Crystal	Symmetry	Case	lab value	Theory	Theoretical absorption onset relative to the band gap [eV]	Theoretical Kane energy parameter of the lowest vertical band-to-band transition [eV]	Polarization-dependent absorption edge shift [eV]	abs. coeff. (589 nm) [per μm]	Maximum theoretical power conversion efficiency (PCE) of a solar absorber layer 500 nm thick [%]	Index of refraction at 589 nm
MoPbO<sub>4</sub>	I4<sub>1</sub>/amd	gap: own, wavelength: 589, thickness: 500	MoPbO4 (I41/a): refractive index 2.3 (mean index)	r2SCAN meta-GGA	0.01	2.41	0.40	0.00	2.6	2.30